{"formula": "Eu-Ir-Cu compound EuIrCu", "sg": "#74", "xc": "DFT-PBEsol", "Hubbard-I promotion energy of an f electron into empty conduction states [eV]": 6.1}